{"compound": "MoOBr2Cl2", "space_group": "P1", "method": "vdW-DF3-opt2", "mixing energy relative to MoOCl4 and MoOBr4 in the I4 structure [meV per atom]": -0.567}